## ZrMo3Se2Te6 [No. 156]
rev-vdW-DF2 results
volume of the unit cell (Z = 1): 301.6 Å³